Calculations on CaCN2 (calcium carbodiimide) in R-3m (+3% uniaxial deformation along [0001]) with GGA-PBEsol yield a lowest optical phonon frequency at Γ (imaginary shown as negative) of 238.0 1/cm, a Tr(κL)/3 at 300 K of 19.20 W/(m K), a κ_lat ⊥ c at 300 K of 17.66 W/(m K), a κL along the c axis at 300 K of 22.30 W/(m K) and a lattice thermal conductivity (κxx + κyy + κzz)/3 at 300 K with one isotope per element of 19.51 W/(m K).
With r2SCAN+rVV10, we obtain for Rb2Hg3Sn2F12 in C2/m a crystal density of 6.38 g/cc and an energy of cohesion of 3.59 eV atom⁻¹.
With PET-OMAD-S (machine-learned potential), we obtain for Mo2RuCu in P4mm a lowest optical phonon frequency at Γ (imaginary shown as negative) of 106.0 1/cm.
With GGA-PBEsol, we obtain for Cu2InScO4 in R-3m an elastic modulus C33 of 365.1 GPa, an elastic modulus C44 of 18.50 GPa, a νH of 0.366, an aggregate compressional wave velocity VP of 5.957 km/s, a vt (polycrystal) of 2.737 km/s and a θD from elastic constants of 389.2 K.